Simulation summary

crystal	theory	shortest nearest-neighbour distance across the interface [Å]	interface dipole potential [eV]
WB(001) on top of Cu3AsS4(110)	r2SCAN+rVV10	1.86	-0.27